Computed values

orthorhombic CuGeO₃, +1% (001) biaxial strain; HSE06+D3(BJ) (remark: not the ground state); frequency of the lowest Γ-point optical mode (negative values denote imaginary frequencies) 51.89 cm-1
La2TiIr4Ga3 (P-4m2); DFT (r2SCAN); occupation n_5d per La atom 2.0; centroid of the occupied La 5d PDOS (EF = 0) -2.86 eV; occupation n_4f per La atom 0.2; centroid of the occupied La 4f PDOS (EF = 0) -2.04 eV; occupation n_3d per Ti atom 2.7; centroid of the occupied Ti 3d PDOS (EF = 0) -2.31 eV